formula & symmetry & system & functional & result & expt. \\
\hline
tetragonal LuSc₃N₄ & P4/mmm & - & PBEsol & absolute entropy at 298.15 K 138.48 J/(mol K) & - \\
monoclinic Pd₄AuSe & C2/c & - & r2SCAN & energy above the hull (EAH) 94 meV per atom; cohesive energy (E_coh) 3.81 eV atom⁻¹; electronic DOS g(EF) 0.57 per eV per atom; bare Sommerfeld coefficient 8.04 mJ/(mol K²); density 11.66 g/cm³; heat of formation with spin-orbit effects included -0.083 eV atom⁻¹ & - \\
orthorhombic RhIrO₄ & Cmmm & - & r2SCAN & energy above the hull (EAH) 0.0 meV per atom; cohesive energy (E_coh) 4.97 eV atom⁻¹; electronic DOS g(EF) 0.40 per eV per atom; bare Sommerfeld coefficient 5.58 mJ/(mol K²); density 9.46 g/cm³; heat of formation with spin-orbit effects included -1.001 eV atom⁻¹ & - \\
orthorhombic Cs₄MnSe₄ & Ccce & - & r²SCAN+rVV10 & CV at 50 K 146.7 J/(mol K); CV at 100 K 189.9 J/(mol K); CV at 200 K 212.4 J/(mol K); CV at 298 K 218.7 J/(mol K); CV at 600 K 223.2 J/(mol K); CV at 1000 K 224.1 J/(mol K) & - \\
tetragonal YCu₂O₄ & I4₁/a & - & r2SCAN & CV at 50 K 15.4 J/(mol K); CV at 100 K 51.1 J/(mol K); CV at 200 K 106.4 J/(mol K); CV at 298 K 135.1 J/(mol K); CV at 600 K 162.4 J/(mol K); CV at 1000 K 170.1 J/(mol K) & - \\
trigonal BaHf(PO₄)₂ & P3̄ & - & r2SCAN & vibrational entropy at 50 K 28 J/(mol K); vibrational entropy at 100 K 78 J/(mol K); vibrational entropy at 200 K 169 J/(mol K); vibrational entropy at 298 K 242 J/(mol K); vibrational entropy at 600 K 406 J/(mol K); vibrational entropy at 1000 K 546 J/(mol K) & - \\
tetragonal TaPd₆Sb & P4/mmm & - & r2SCAN & energy above the hull (EAH) 43 meV per atom; cohesive energy (E_coh) 4.80 eV atom⁻¹; electronic DOS g(EF) 0.62 per eV per atom; bare Sommerfeld coefficient 11.60 mJ/(mol K²); density 12.36 g/cm³; heat of formation with spin-orbit effects included -0.412 eV atom⁻¹ & - \\
orthorhombic AgSc₆S₄ & Cmcm & - & r2SCAN & energy above the hull (EAH) 0.0 meV per atom; cohesive energy (E_coh) 5.14 eV atom⁻¹; electronic DOS g(EF) 0.54 per eV per atom; bare Sommerfeld coefficient 14.1 mJ/(mol K²); density 4.01 g/cm³ & - \\
tetragonal Ta₂MoGa & P4/mmm & - & PBEsol+DMFT & electronic specific heat coefficient 6.844 mJ/(mol K²) & - \\
Rh2CuAl & Fm-3m & - & PBEsol+DMFT & electronic specific heat coefficient 8.760 mJ/(mol K²) & - \\
hexagonal NbCoZn & P6̄2m & - & r2SCAN & energy above the hull (EAH) 106 meV per atom; cohesive energy (E_coh) 4.29 eV atom⁻¹; electronic DOS g(EF) 0.42 per eV per atom; bare Sommerfeld coefficient 3.00 mJ/(mol K²); density 8.65 g/cm³ & - \\
BaNiN & P4/mmm & - & r2SCAN & cohesive energy (E_coh) 4.41 eV atom⁻¹; electronic DOS g(EF) 0.40 per eV per atom; bare Sommerfeld coefficient 2.82 mJ/(mol K²); density 5.97 g/cm³ & - \\
trigonal CoPt₂Cu₂ & P3̄m1 & cell parameters taken from CoNi₂Cu₂ & PBEsol+DMFT & electronic specific heat coefficient 25.850 mJ/(mol K²) & - \\
orthorhombic BaSiO₃ & - & - & r²SCAN, harmonic & r2SCAN ratio of the top to the bottom of the first phonon gap (1 if gapless) 1.06; phonon zero-point energy computed with the r2SCAN functional 77.1 meV per atom; S_vib(298 K, r2SCAN) 110.5 J/(mol K) & standard entropy = 26.2 cal/(mol K) (298 K) \\
orthorhombic Ba₆Au₅Sb & Immm & - & r2SCAN & energy above the hull (EAH) 51 meV per atom; cohesive energy (E_coh) 3.51 eV atom⁻¹; electronic DOS g(EF) 0.74 per eV per atom; bare Sommerfeld coefficient 21.0 mJ/(mol K²); density 8.10 g/cm³; heat of formation with spin-orbit effects included -0.838 eV atom⁻¹ & - \\
orthorhombic RuCo₆Rh₂ & Immm & - & PBEsol+DMFT & electronic specific heat coefficient 48.636 mJ/(mol K²) & - \\
CaCoNp2N4 & Cmcm & - & r2SCAN & energy above the hull (EAH) 116 meV per atom; cohesive energy (E_coh) 5.50 eV atom⁻¹; electronic DOS g(EF) 0.41 per eV per atom; bare Sommerfeld coefficient 7.68 mJ/(mol K²); density 9.27 g/cm³; heat of formation with spin-orbit effects included -1.189 eV atom⁻¹ & - \\
tetragonal Ti₅Si₂P & I4/mcm & - & r2SCAN & energy above the hull (EAH) 49 meV per atom; cohesive energy (E_coh) 5.42 eV atom⁻¹; electronic DOS g(EF) 0.77 per eV per atom; bare Sommerfeld coefficient 14.48 mJ/(mol K²); density 4.54 g/cm³ & - \\
trigonal NiSe₂ & P3̄m1 & nanosheet, number of layers: 2 & PBEsol+DMFT & electronic specific heat coefficient 4.728 mJ/(mol K²) & - \\
HfGa2Al & I4/mmm & - & r2SCAN & energy above the hull (EAH) 71 meV per atom; cohesive energy (E_coh) 4.28 eV atom⁻¹; electronic DOS g(EF) 0.26 per eV per atom; bare Sommerfeld coefficient 2.44 mJ/(mol K²); density 8.57 g/cm³; heat of formation with spin-orbit effects included -0.375 eV atom⁻¹ & - \\
GdPuSe2 & R-3m & - & r²SCAN+rVV10 & energy above the hull (EAH) 0.0 meV per atom; cohesive energy (E_coh) 5.36 eV atom⁻¹; electronic DOS g(EF) 0.96 per eV per atom; bare Sommerfeld coefficient 9.08 mJ/(mol K²); density 9.37 g/cm³; heat of formation with spin-orbit effects included -1.973 eV atom⁻¹ & - \\
tetragonal Gd₂OsIrP₂O₂ & P4̄m2 & - & r2SCAN & energy above the hull (EAH) 0.0 meV per atom; cohesive energy (E_coh) 6.58 eV atom⁻¹; electronic DOS g(EF) 0.14 per eV per atom; bare Sommerfeld coefficient 2.64 mJ/(mol K²); density 10.26 g/cm³; heat of formation with spin-orbit effects included -2.098 eV atom⁻¹ & - \\
orthorhombic CaMg₂Ag & Cmcm & - & r2SCAN & energy above the hull (EAH) 0.0 meV per atom; cohesive energy (E_coh) 2.31 eV atom⁻¹; electronic DOS g(EF) 0.50 per eV per atom; bare Sommerfeld coefficient 4.72 mJ/(mol K²); density 3.31 g/cm³ & - \\
cubic CoRh₃ & Pm3̄m & - & r2SCAN & energy above the hull (EAH) 35 meV per atom; cohesive energy (E_coh) 5.24 eV atom⁻¹; electronic DOS g(EF) 0.98 per eV per atom; bare Sommerfeld coefficient 9.24 mJ/(mol K²); density 11.49 g/cm³ & - \\